Computed values

- NaGaTe2 (I4/mcm, tetragonal): an optimally tuned hybrid (PBE-based, with a spin-orbit correction) calculated direct–fundamental bandgap difference (optimally tuned hybrid functional) 0.30 eV